Simulation summary

Formula & Space group & Theory & Remark & Electro-optic coefficient r11 [pm/V] & Electro-optic coefficient r23 [pm/V] & Electro-optic coefficient r42 [pm/V] & Electro-optic coefficient r53 [pm/V] & Electro-optic coefficient r31 [pm/V] & Electro-optic coefficient r33 [pm/V] \\
\hline
ordered ZnTe0.5Se0.5 & Cm & r2SCAN and r2SCAN+rVV10 & signs depend on the cell's orientation & -3.09 & 2.56 & 2.54 & 1.80 & 1.80 & -1.35 \\